Formula & System & Functional & Average distance an electron travels between collisions at 300 K [nm] \\
\hline
alpha-calcium metal & +1.5% shear strain between [001] and [110] & DFT (PBEsol) & 15.91 \\